Formula; Space group; Functional; Vibrational free energy (50 K) [meV/atom]; Vibrational free energy (100 K) [meV/atom]; Vibrational free energy (200 K) [meV/atom]; Vibrational free energy (298 K) [meV/atom]; Vibrational free energy (600 K) [meV/atom]; Vibrational free energy (1000 K) [meV/atom]
MgInAlSe4; I-4; r²SCAN+rVV10; 33; 28; 7; -24; -162; -404
AuSbSe; Cm; r²SCAN+rVV10; 19; 12; -16; -56; -224; -506
SrAg2SnSe4; I222; r²SCAN+rVV10; 19; 11; -19; -61; -233; -521
ZnMg2As2; P3m1; r2SCAN; 31; 27; 8; -22; -157; -395
Al6Sr2O11; Pnnm; r2SCAN; 83; 82; 75; 62; -11; -160
CoAgS2; P6_3/mmc; r2SCAN; 45; 42; 26; 2; -114; -324
niobium tin carbide MAX phase; -; r2SCAN; 49; 46; 32; 9; -101; -305
C15 Ru2Th; -; r2SCAN; 19; 12; -17; -57; -225; -508
ZnLaSbO; P4/nmm; r2SCAN; 31; 26; 5; -27; -167; -412
CrLaOS2; Pnma; r2SCAN; 47; 45; 33; 11; -95; -293
Pt3Si; Pnma; r2SCAN; 28; 22; -1; -36; -185; -442
LaPtSbO6; P312; r2SCAN; 68; 66; 57; 40; -47; -217
monoclinic silicon pyrophosphate; -; r2SCAN; 109; 109; 104; 95; 39; -85
ZnTe6O13; R-3; r2SCAN; 60; 57; 45; 25; -75; -263
aluminum tetraoxycarbide; Cmc2_1; r2SCAN; 93; 92; 88; 78; 18; -114
Ag2BaSiSe2S2; C2; r²SCAN+rVV10; 30; 24; -1; -37; -187; -446
LiAlC2N4; Pbcn; r2SCAN; 115; 115; 110; 99; 37; -94